First-principles data

r²SCAN+rVV10 predicts that Li₂TeCl₆ in P3̄1m has an energy above hull (E_hull) of 9 meV/atom, an E_coh of 2.89 eV/atom, a theoretical density of 2.84 g/cm3 and a ΔEf with SOC of -1.375 eV/atom. r²SCAN gives BaMg2Sn2O7 in I4/mmm an energy above hull (E_hull) of 44 meV/atom, an E_coh of 5.10 eV/atom, a theoretical density of 6.01 g/cm3 and a ΔEf with SOC of -2.443 eV/atom.